DFT results

CaCrSb (space group P4/nmm), couplings: orders-hse06, transition: Néel, kelvin: 300 / UppASD on a fit to orders in HSE06 / frequency at the top of the magnon spectrum at 300 K 32.1 THz / linewidth of the highest-frequency magnons at 300 K 2.3 THz / Néel temperature TN adopted in atomistic spin dynamics (ASD) 658 K